r2SCAN meta-GGA gives cubic Pt3Al a net magnetic moment μ of 0.00 μB/atom.
r2SCAN meta-GGA predicts that Hg substituting for Zn in Fe3ZnAl4 [P4/mmm] (1 in 4) (remark: doubtful) has a density of states N(E) averaged over approximately EF ± 0.4 eV of 0.500 states/eV per atom, a spin polarization near the Fermi level of -2.87 %, a net spin magnetization integrated over the cell of 7.002 μB and a largest single-site spin moment (m_max) of 2.482 μB.
HSE06 hybrid DFT gives BaZn3Al [I4mm] a computed band gap Eg of 0.00 eV.
r2SCAN+rVV10 predicts that ScTh4O4S5 [No. 139] has a formation enthalpy of -3.19 eV per atom.
r2SCAN meta-GGA predicts that Hf2Ni2GaSb [No. 122] has a main component Vzz of the EFG tensor at Hf of 5.44 ×10²¹ V/m², an EFG asymmetry (Hf) of 0.81, an abs(CQ) for Hf of 443 MHz, a highest zero-field quadrupole resonance frequency of the Hf nuclei of 88.3 MHz, a main component Vzz of the EFG tensor at Ni of -3.06 ×10²¹ V/m² and an EFG asymmetry (Ni) of 0.98.
r2SCAN+rVV10 gives BaNiSn2Ge [No. 107] a formation enthalpy of -0.52 eV per atom.
r2SCAN meta-GGA gives Si6SnC2Ge3 [No. 42] a directional harmonic mean hole mass ⟨1/mh*⟩⁻¹ of 0.336 m_0, a highest Γ-point phonon frequency of the simulation cell of 695.4 cm-1 and a ΔH_mix relative to Si2CGe (Fmm2) and Si2SnGe (Fmm2) of 4.152 meV atom⁻¹.
optB88-vdW gives 3R-NbSe2 [R3m] (-1.5% uniaxial strain along [11-20]) a lowest Γ-point phonon frequency excluding acoustic modes (imaginary reported as negative) of 126.2 cm-1.
r2SCAN meta-GGA predicts that Bi2Ti2O7 [No. 145] (gap: own, wavelength: 589, thickness: 500) has a computed optical absorption edge minus bandgap of 0.00 eV, a refractive index at 589 nm of 2.56 and a birefringence at a wavelength of 589 nm of 0.002.
r2SCAN meta-GGA predicts that the La2Sn5/Si(111) interface has a specific interfacial energy of 0.23 J/m².
r2SCAN meta-GGA gives Ba2Pd5As4 [No. 69] an abs(CQ) for As of 30.7 MHz and a highest zero-field quadrupole resonance frequency of the As nuclei of 16.4 MHz.
r2SCAN meta-GGA predicts that TmZn5 [No. 194] has a D(EF) of 0.24 per eV per atom.
r2SCAN+rVV10 predicts that KSnS3 [No. 2] has an E_hull of 22 meV atom⁻¹, a crystal binding energy relative to isolated atoms of 3.54 eV per atom, a density of 3.21 g/cm^3 and a SOC-corrected formation energy of -0.816 eV per atom.
r2SCAN meta-GGA gives Nb4CrSi3 [No. 140] a N_4d(EF) of Nb in states/(eV·Nb atom) of 0.54, a N_3d(EF) of Cr in states/(eV·Cr atom) of 0.51 and a N_3p(EF) of Si in states/(eV·Si atom) of 0.11.
WC gives CsCu2P [No. 141] a mean atomic volume of 28.9 Å3/atom.
r2SCAN+rVV10 gives Ba2AuNpS5 [Cmc21] a net magnetic moment μ of 0.03 μB/atom.